Computed values

Mg2BrCl3 (space group R-3m, rhombohedral), substitutional Sc impurity at the Mg site (Sc_Mg), Wyckoff position 9e (0.5, 0, 0), at the chemical potential limit most favorable to the defect
functional: r2SCAN+rVV10 with HSE06 band edges
formation energy with Fermi level in mid gap: -0.48 eV

ZrGaCd2 (space group I4/mmm)
functional: PET-OMAD-S (machine-learned potential)
lowest optical phonon at the zone centre (negative if imaginary): 60.31 cm⁻¹

InMo2N3 (space group Cmcm)
functional: r2SCAN
density: 8.44 g/cm³
energy above competing phases: 308 meV/atom
cohesive energy: 4.82 eV/atom
states at Fermi level: 0.20 per eV per atom

Cs2O(10-14) (R-3m) covered by SrH2(011) (Pnma)
functional: r2SCAN+rVV10 with HSE06 band edges
valence offset (film less substrate): -0.953 eV
conduction offset (film less substrate): 0.990 eV

Al2(HPO3)3 (space group P63/m, hexagonal)
functional: r2SCAN
electron mass (in the ab plane): 2.2 m_e
electron mass (along c): 3.1 m_e

CsFe2F6 (space group Pnma, orthorhombic)
functional: r2SCAN+U
electron density of states mass: 37 m_e
effective density of conduction states at 300 K: 5.7e+21 per cm³
distance to the next conduction band of its spin: 0.00 eV
hole density of states mass: 33 m_e
effective density of valence states at 300 K: 4.8e+21 per cm³
distance to the next valence band of its spin: 0.00 eV

bcc Fe (space group Im-3m)
functional: r2SCAN
mean linear thermal expansion at 300 K: 11.9 ppm/K
mean linear thermal expansion from 300 to 1000 K: 12.8 ppm/K
fully quasi harmonic thermal expansion at 300 K: 12.6 ppm/K
electrons part of thermal expansion: 0.2 ppm/K
mean Gruneisen parameter at 300 K: 1.88
thermal pressure at 300 K: 6.1 MPa/K
measured: linear thermal expansion coefficient 11.7 10⁻⁶/K (ingot iron), Grüneisen parameter 1.6 (derived from expansion, compressibility and heat capacity)

InTeI (space group P21/c, monoclinic)
functional: r2SCAN shifted to the HSE06 gap+SOC
refractive index at 589 nm (nearly perpendicular to the bc plane): 2.74
refractive index at 589 nm (at 7° from c): 2.89
refractive index at 589 nm (along b): 3.05

Ba2Pt4In3Ge (space group P-4m2, tetragonal)
functional: r2SCAN
states at Fermi level with spin-orbit coupling: 0.50 per eV per atom

Gd2OsIrP2O2 (space group P-4m2, tetragonal)
functional: r2SCAN
interband ε2 (0.5 eV): 0.00
interband ε2 (0.75 eV): 0.00
interband ε2 (1 eV): 0.24
interband ε2 (1.25 eV): 2.0
interband ε2 (1.5 eV): 2.6
interband ε2 (2 eV): 10

MnSbPoO6 (space group Cc)
functional: r2SCAN+U
electron density of states mass: 2.5 m_e
effective density of conduction states at 300 K: 9.8e+19 per cm³
distance to the next conduction band of its spin: 0.25 eV
distance to the conduction bottom of the other spin: 0.96 eV
hole mass: 2.8 m_e
hole density of states mass: 4.0 m_e

BaRuAs (space group P4/nmm), +2% biaxial strain in the (001) plane, other dimensions held
functional: r2SCAN
remark: without LO-TO splitting
top optical phonon: 250 cm-1

thoreaulite (SnTa2O6), substitutional Cl impurity at the O site (Cl_O), Wyckoff site 8f, x = 0.07, y = 0.08, z = 0.59, optimal growth conditions for forming this defect
functional: r2SCAN with HSE06 band edges
formation energy with Fermi level in mid gap: 1.64 eV

MgNiIr2 (space group C2/m, monoclinic)
functional: r2SCAN+SOC
spin magnetisation: 0.21 T

RbFe(SeO4)2 (space group P321, trigonal)
functional: r2SCAN+U
remark: has imaginary modes; without LO-TO splitting
top optical phonon: 970 cm-1

Y2InSi (space group Amm2, orthorhombic)
functional: r2SCAN
phonon-limited resistivity at 300 K: 36.6 μΩ cm

AgScIr2O6 (space group C2/m, monoclinic)
functional: r2SCAN
volume: 14.9 Å³/atom

Bi16Ge16TcTe47 (space group P1, triclinic)
functional: r2SCAN+rVV10
calculated band gap: 0.39 eV

Sc4GaAl3 (space group R-3m)
functional: r2SCAN
unscreened plasma energy of free electrons: 3.66 eV
lowest plasmon: 14.46 eV
plasmonic quality −ε1/ε2 at 633 nm: 0.07
sunlight absorbed by an opaque piece: 43 %
daylight through a 10 nm film: 18 %
width of hyperbolic range: 0.00 eV

La3Mg2In3 (space group Immm, orthorhombic)
functional: r2SCAN
net moment: 0.00 μB/atom

KV(SO4)2 (space group C2/m, monoclinic)
functional: r2SCAN+SOC
magnetic anisotropy constant: 0.018 MJ/m³
magnetic anisotropy energy: 0.019 meV per magnetic atom

Hg2MgSeTe2 (space group P3m1)
functional: HSE06
calculated band gap: 0.59 eV

amorphous Zr18.18Al18.18O63.64 (at.%), substitutional Pt impurity at the Al site (Pt_Al)
functional: HSE06
remark: this method missed its lab check; a learned potential made the glass; only 2 of 6 sites gave a value
standard deviation over sites of the vertical level above valence band (charge -1 to -2): 0.05 eV

MnSiO3 (space group R-3), -0.8% biaxial strain in the (0001) plane
functional: HSE06
lowest optical phonon at the zone centre (negative if imaginary): 176.9 cm⁻¹